{"compound": "Nb4Co3PtGe4", "space_group": "Pm, #6", "method": "GGA-PBEsol", "conventional cell volume [Å³]": 170.7, "number of atoms in the cell": 12}
{"compound": "YGeCl", "space_group": "P4/nmm", "method": "r2SCAN+rVV10", "unit cell volume (6 atoms) [Å³]": 126.6}
{"compound": "Zr5Al", "space_group": "P4/mmm, #123", "method": "r²SCAN", "conventional cell volume (6 atoms) [Å³]": 132.2, "volume per atom [Å³]": 22.04}
{"compound": "MgInBr2Cl", "space_group": "P4/mmm, #123", "method": "vdW-DF", "conventional cell volume [Å³]": 153.6, "number of atoms in the cell": 5, "volume per atom [Å³]": 30.72}
{"compound": "Cd2AsBr", "space_group": "I-42d, #122", "method": "r2SCAN+rVV10", "unit-cell volume (Z = 4) [Å³]": 489.4, "volume per atom [Å³]": 30.59}
{"compound": "K2Te (potassium telluride)", "space_group": "P4_2/mnm, #136", "method": "r²SCAN", "unit cell volume (Z = 2) [Å³]": 330.7}
{"compound": "Sr2RuAgN", "space_group": "P4/mmm, #123", "method": "HSE03", "cell volume V (5 atoms) [Å³]": 112.7}
{"compound": "TiZrSnC", "space_group": "P-6m2, #187", "method": "r²SCAN", "volume of the conventional unit cell (8 atoms) [Å³]": 131.8}
{"compound": "TaAlC2", "space_group": "P4/mmm, #123", "method": "r2SCAN-L", "unit cell volume (4 atoms) [Å³]": 41.97}
{"compound": "HfZr3TiO10", "space_group": "R3m, #160", "method": "GGA-PBEsol", "volume of the conventional unit cell (hexagonal axes, 45 atoms) [Å³]": 470.0}
{"compound": "alpha-quartz SiO2", "space_group": "P3121", "method": "SevenNet-l3i5 (machine-learned potential)", "cell volume (Z = 3) [Å³]": 120.8}
{"compound": "V2Al", "space_group": "Cmcm, #63", "method": "HSE", "cell volume [Å³]": 164.2, "number of atoms in the cell": 12}
{"compound": "SrSnAs2", "space_group": "R-3m", "method": "r²SCAN", "unit cell volume (hexagonal axes, Z = 3) [Å³]": 318.2}
{"compound": "Hf3TiFe2", "space_group": "Amm2, #38", "method": "PET-OMat-S (machine-learned potential)", "cell volume V [Å³]": 201.3, "number of formula units Z": 2, "volume per atom [Å³]": 16.78}
{"compound": "ZnSe (zinc(II) selenide)", "space_group": "R3m, #160", "method": "GGA-PBEsol", "volume of the conventional unit cell (hexagonal axes) [Å³]": 536.6, "number of atoms in the cell": 24}
{"compound": "La2SeSF2", "space_group": "P4mm, #99", "method": "r²SCAN", "cell volume (Z = 1) [Å³]": 119.3, "volume per atom [Å³]": 19.89}
{"compound": "Cd2ZnS3", "space_group": "I-4m2, #119", "method": "PET-OMAD-S+D3(BJ) (machine-learned potential)", "unit cell volume [Å³]": 265.5, "number of formula units Z": 2}
{"compound": "CdB2O4 (cadmium metaborate)", "space_group": "I4/m, #87", "method": "MACE-MPA-0 (machine-learned potential)", "unit-cell volume (14 atoms) [Å³]": 154.0}
{"compound": "NaNi2O4", "space_group": "P2_1/m, #11", "method": "r²SCAN", "unit cell volume [Å³]": 152.9, "number of atoms in the cell": 14}
{"compound": "hcp Zn", "space_group": "P63/mmc", "method": "GGA-PBEsol", "unit cell volume [Å³]": 28.63, "number of atoms in the cell": 2}
{"compound": "Mg2ZrTiO6", "space_group": "I4/m, #87", "method": "r2SCAN+rVV10", "unit cell volume (20 atoms) [Å³]": 226.5}
{"compound": "potassium bromosodalite (K4Al3Si3O12Br)", "method": "r²SCAN", "unit cell volume (46 atoms) [Å³]": 808.2, "volume per atom [Å³]": 17.57}
{"compound": "SbAlPAs", "space_group": "Cc", "method": "GGA-PBEsol", "unit cell volume [Å³]": 349.8, "number of formula units Z": 4}
{"compound": "RbScAu2Sb2", "space_group": "P-3m1, #164", "method": "r2SCAN+rVV10", "unit cell volume [Å³]": 163.8, "number of formula units Z": 1, "volume per atom [Å³]": 27.30}